DFT results

Calculations on ZnCdGe2As4 (space group I-4, no. 82) with r²SCAN yield a cell volume V of 381.3 Å³ and a number of atoms in the cell of 16.